Simulation summary

With r2SCAN, we obtain for hexagonal Al3CoGe2Hf3 in P-62m a ΔHf of -0.59 eV/atom.
Calculations on Ba2Ni2Ag in Immm with r2SCAN yield an elastic constant C11 of 81.1 GPa, an elastic constant C12 of 24.7 GPa, an elastic constant C13 of 26.0 GPa, an elastic constant C22 of 21.0 GPa, an elastic constant C23 of 19.9 GPa and an elastic constant C33 of 69.3 GPa.
With SevenNet-l3i5+D3(BJ) (machine-learned potential), we obtain for Sr2ZnBi2 in Cmc21 (remark: doubtful: it relaxed to a cell whose proportions differ from the given one's by over 8%) a volume per atom of 32.2 Å3/atom.
With r2SCAN, we obtain for tetragonal F4O2Rb2Te in I4/m (uniaxial strain ε = -0.75% along [100]) a reflectance at 589 nm of 4.556 %, a refractive index at 589 nm of 1.543, a k at 589 nm of 0.000, a refractive index at 193 nm of 1.892 and a k at 193 nm of 0.130.
Calculations on orthorhombic AsNiTe in Pmn21 with r2SCAN yield a ΔHf of -0.20 eV/atom.
With r2SCAN, we obtain for Ti6MnGe in Pmma a magnetic moment per atom of 0.00 μ_B/atom.
Calculations on cubic CoHfInRu in F-43m with r2SCAN yield a d ln μ/d ln V of the magnetic moment μ of 5.57 and a bulk modulus of elasticity of 160 GPa.
Calculations on BaPt2P3 in P21/c with r2SCAN yield a Ba 5p electron count per atom (filled states) of 6.0, a Ba 5p-band center vs. VBM (occupied states) of -13.65 eV, a Pt 5d electron count per atom (filled states) of 8.9, a Pt 5d-band center vs. VBM (occupied states) of -3.70 eV, a P 3p electron count per atom (filled states) of 3.8 and a P 3p-band center vs. VBM (occupied states) of -3.97 eV.
Calculations on tetragonal AsMgMn in P4/nmm with r2SCAN yield a bulk resistivity times mean free path along the axis where the product is largest of 44.1 ×10⁻¹⁶ Ω m².
With r2SCAN, we obtain for orthorhombic Ba3CaSr2 in Cmmm a volume per atom of 58.4 Å3/atom.
With r2SCAN, we obtain for cubic CIn2Rh6 in Fm-3m a CIE L* of 84, an a* of -2, a b* (CIELAB color) of 7 and a CIE 1976 a,b chroma of 8.
Calculations on monoclinic BaCoO7P2 in P21/c with r2SCAN+U yield a nearest-neighbour bond length d(P–O) of 1.51 Å, a nearest-neighbour bond length d(Co–O) of 2.00 Å and a nearest-neighbour bond length d(Ba–O) of 2.63 Å.